Simulation summary

Sc₂Mg₅TiNi₂ [P4/mmm, no. 123]
functional: DFT (PBE)
magnetic moment: 0.00 μB/formula unit

Ag₃I₂Cl [R3m, no. 160]
functional: r²SCAN+D4
magnetic moment: 0.00 μB/formula unit

RaCuAl4Si2 [R-3m]
functional: r2SCAN meta-GGA
magnetic moment: 0.00 μB/formula unit

FeOF [Pnma, no. 62]
functional: r²SCAN+U
magnetic moment: 0.00 μB/formula unit

D011 NiAl₃
functional: r2SCAN meta-GGA
magnetic moment: 0.00 μB/formula unit

GeSi2O6 [I-42d]
functional: r2SCAN meta-GGA
magnetic moment: 0.00 μB/formula unit

Ni₂Ag₃ [R3̄m, no. 166]
functional: DFT-LDA
magnetic moment: 0.39 μB/formula unit

LiYbAs [Pnma, no. 62]
functional: r2SCAN meta-GGA
magnetic moment: 0.00 μB/formula unit

Fe₂Ni₉Si [P4/mmm, no. 123]
functional: mBEEF
remark: another spin order may be lower
magnetic moment: 11.46 μB/formula unit

PrIr₃Be₂ [P6/mmm, no. 191]
functional: r2SCAN meta-GGA
remark: 4f moments left out
magnetic moment: 0.00 μB/formula unit

ScZn3As3 [P63mc]
functional: r2SCAN meta-GGA
magnetic moment: 0.00 μB/formula unit

ZrGeTe4 [Cmc21]
functional: vdW-DF-cx
magnetic moment: 0.00 μB/formula unit

Ba6CoNi2Ge3 [Cm]
functional: DFT-LDA
magnetic moment: 0.00 μB/formula unit

Na₃Ga₃(TeO₆)(AsO₄)₂ [P321, no. 150]
functional: DFT (PBEsol)
magnetic moment: 0.00 μB/formula unit

Ca₄Ta₂O₉ [P3̄c1, no. 165]
functional: HSE06 hybrid DFT
magnetic moment: 0.00 μB/formula unit

Ca2LaN [R-3m]
functional: r2SCAN meta-GGA
magnetic moment: 0.00 μB/formula unit

Y5Pb3 [P63/mcm]
functional: r2SCAN meta-GGA
remark: the magnetic order is undecided
magnetic moment: 0.43 μB/formula unit

SrCoAsO₆ [P312, no. 149]
functional: r²SCAN+rVV10
remark: other calculations of this phase find no net moment
magnetic moment: 2.00 μB/formula unit

Ho₃AlC₃ [Pmma, no. 51]
functional: r²SCAN+rVV10
remark: 4f moments left out
magnetic moment: 0.00 μB/formula unit

InU2Se6 [Immm]
functional: r2SCAN meta-GGA
remark: the magnetic order is undecided
magnetic moment: 0.00 μB/formula unit

YFe5Al7 [Imm2]
functional: r2SCAN meta-GGA
magnetic moment: 10.55 μB/formula unit

YO(OH) [P2₁/m, no. 11]
functional: PBE0
magnetic moment: 0.00 μB/formula unit

YOCl [Pmmn, no. 59]
functional: r²SCAN+D4
magnetic moment: 0.00 μB/formula unit

CaV13O18 [P1]
functional: r²SCAN+U
magnetic moment: 0.00 μB/formula unit

NbFe₂B₂ [I4/mmm, no. 139]
functional: r2SCAN meta-GGA
magnetic moment: 0.00 μB/formula unit

LiSr₂CoH₆ [Fm3̄m, no. 225]
functional: r²SCAN+rVV10
magnetic moment: 0.00 μB/formula unit

FeMo2O4 [I41/amd]
functional: r²SCAN+U
remark: the magnetic order is undecided
magnetic moment: 0.00 μB/formula unit

CoNi₃Al₄ [Im3̄m, no. 229]
functional: r2SCAN meta-GGA
magnetic moment: 1.53 μB/formula unit

KSb2(PO4)(SO4)2 [P-1]
functional: r2SCAN meta-GGA
magnetic moment: 0.00 μB/formula unit

Ag3Cr3Se2STe3 [Cm]
functional: DFT-LDA
remark: another spin order may be lower
magnetic moment: 9.01 μB/formula unit

LaYAl₂ [Amm2, no. 38]
functional: r2SCAN meta-GGA
magnetic moment: 0.33 μB/formula unit

Zr6Co23 [Fm-3m]
functional: r2SCAN meta-GGA
magnetic moment: 33.25 μB/formula unit